We ran DFT-HSE06 on a tin interstitial in B4O7Sn (Pmn2_1, no. 31) (remark: further charges may be stable) and found that its transition level above valence band (+4/+2) is 1.89 eV, its transition level below conduction band (+4/+2) is 2.91 eV, its transition level above valence band (+2/0) is 2.96 eV and its transition level below conduction band (+2/0) is 1.83 eV.
We ran DFT-HSE06 on Se vacancy in CdBeSe2 (Pna21) (site 4a at 0.11 0.15 0.6) and found that its transition level above valence band (+2/0) is 1.34 eV and its transition level below conduction band (+2/0) is 1.48 eV.
When interstitial Al in GaAl3O6 (P-1) is calculated with DD-RSH-CAM, the transition level above valence band (+3/+1) is 5.50 eV and the transition level below conduction band (+3/+1) is 2.31 eV.
We ran DFT-r2SCAN on tantalum on the hafnium site neighboring yttrium on the hafnium site in ferroelectric orthorhombic HfO2 (remark: some electrons of Ta_Hf–Y_Hf(-3) may be the host's own; some electrons of Ta_Hf–Y_Hf(-4) may be the host's own) and found that its transition level above valence band (-3/-4) is 4.69 eV.
When boron on the gallium site neighboring carbon on the nitrogen site in hexagonal GaN is calculated with DFT-r2SCAN (remark: B_Ga–C_N(+3) has rearranged away from the named sites), the transition level above valence band (+3/0) is 0.09 eV.
We ran DFT-HSE06 on Al on Si's site in Na2CaZrSi2O7F2 (P21/c) (site 4e at 0.35 0.62 0.83) (remark: further charges may be stable) and found that its transition level above valence band (0/-1) is 0.85 eV and its transition level below conduction band (0/-1) is 5.88 eV.
We ran DFT-HSE06 on V on Ca's site in Ca2B6O11 (P21/c) and found that its transition level above valence band (+2/+1) is 0.12 eV, its transition level below conduction band (+2/+1) is 7.40 eV, its transition level above valence band (+1/0) is 2.41 eV, its transition level below conduction band (+1/0) is 5.12 eV, its transition level above valence band (0/-2) is 5.91 eV and its transition level below conduction band (0/-2) is 1.61 eV.
When fluorine on the oxygen site neighboring magnesium on the titanium site in rutile O2Ti (P4_2/mnm, no. 136) is calculated with DFT-r2SCAN (remark: sensitive to the host's soft mode; the host may rearrange around F_O–Mg_Ti(+1)), the transition level above valence band (+1/-1) is -0.37 eV.